Simulation summary

Calculations on CuAg₂O₄ (No. 14) with r²SCANh yield a cell volume of 165.8 Å³ and a number of atoms in the cell of 14.

Calculations on Sn₅In₃Pd₆ (No. 8) with PBEsol yield a cell volume V of 577.0 Å³ and a number of atoms in the cell of 28.

With r²SCAN+D4, we obtain for C₄N₅S₃ (No. 2) a unit-cell volume (Z = 2) of 325.3 Å³.

Calculations on Sm6ReO12 (P21/c) with r²SCAN yield a unit cell volume of 1113 Å³, a number of atoms in the cell of 76 and a volume per atom of 14.65 Å³.

With PBEsol, we obtain for ZrMnCu₂S₄ (No. 42) a cell volume V (Z = 4) of 621.0 Å³.

Calculations on Rh₃GdB₂ (No. 191) with r²SCAN yield a unit cell volume of 78.90 Å³, a number of formula units Z of 1 and a volume per atom of 13.15 Å³.

Calculations on FeSr₃Ge₂O₉ (No. 164) with r²SCAN+U yield a conventional cell volume of 168.6 Å³ and a number of formula units Z of 1.

With r²SCAN, we obtain for Ti₂La₂BaO₇ (No. 139) a unit cell volume of 324.7 Å³ and a number of formula units Z of 2.

With PBEsol, we obtain for Cs2H2SSe (P1) a cell volume V of 185.5 Å³, a number of atoms in the cell of 6 and a volume per atom of 30.92 Å³.

Calculations on Zn5SeTe4 (I-4) with PBEsol yield a unit cell volume (20 atoms) of 535.0 Å³.

Calculations on CuPt-ordered GaInP₂ with GFN1-xTB (tight binding) yield a unit cell volume (hexagonal axes) of 289.4 Å³ and a number of formula units Z of 3.

Calculations on Ag₅Pt₃ (No. 123) with EAM (force field) yield a unit-cell volume of 129.1 Å³ and a number of formula units Z of 1.

With PBE, we obtain for NbIrS (No. 31) a volume of the conventional unit cell (Z = 2) of 110.6 Å³ and a volume per atom of 18.44 Å³.

With r²SCAN+rVV10, we obtain for Sn₂PaSe₄ (No. 55) a cell volume V (14 atoms) of 431.8 Å³ and a volume per atom of 30.84 Å³.

Calculations on Be₁₅LiC₈ (No. 216) with r²SCAN yield a unit-cell volume of 655.7 Å³ and a number of formula units Z of 4.

Calculations on GeSi₂O₆ (No. 5) with LDA yield a unit-cell volume (18 atoms) of 211.6 Å³.

Calculations on MoNb₁₀ (No. 12) with HSEsol yield a unit cell volume (Z = 2) of 378.5 Å³.

Calculations on TiHf₃Ba₄O₁₂ (No. 38) with PBEsol yield a unit cell volume of 557.4 Å³, a number of formula units Z of 2 and a volume per atom of 13.94 Å³.

With r²SCAN+U, we obtain for Pu₂ICl₃ (No. 12) a unit cell volume of 933.6 Å³ and a number of formula units Z of 4.

With TM, we obtain for Cs (No. 166) a volume of the conventional unit cell (hexagonal axes, 3 atoms) of 333.1 Å³ and a volume per atom of 111.0 Å³.

With r²SCAN, we obtain for ScZnGe (P63/mmc) a unit cell volume of 212.4 Å³ and a number of atoms in the cell of 12.

Calculations on BaZrPb2O7 (Imma) with PBE yield a cell volume V (44 atoms) of 674.4 Å³.

With MS0, we obtain for Ti₃HfO₈ (No. 6) a volume of the conventional unit cell of 212.1 Å³ and a number of formula units Z of 1.

With LDA, we obtain for Co₂Nb (No. 227) a unit cell volume (Z = 8) of 286.1 Å³.